First-principles data

crystal, space group, method, result
cubic strontium magnesium tungstate, -, DFT (PBE), cell volume V 509.4 Å³; number of formula units Z 4
Ga2SbBi, "R3m, no. 160", MACE-MPA-0 (machine-learned potential), cell volume V (hexagonal axes) 374.9 Å³; number of formula units Z 3